monoclinic Ni₈Ge₂As (space group C2/m)
functional: r²SCAN
formation energy from the elements: -0.17 eV per atom

tetragonal NiPt₄Cu₄ (space group I4/mmm)
functional: r²SCAN
formation energy from the elements: -0.10 eV per atom

monoclinic HfSn₂TiS₈ (space group C2/m)
functional: PET-OMAD-S (machine-learned potential)
formation energy from the elements: -0.90 eV per atom

alpha-Na₂B₄O₇ (space group P1̄)
functional: PET-OMATPES (a learned potential that was trained on r²SCAN), at its own relaxed structure and not DFT's
formation energy from the elements: -2.52 eV per atom
measured: formation enthalpy = -777.7 kcal/mol (298 K, crystalline)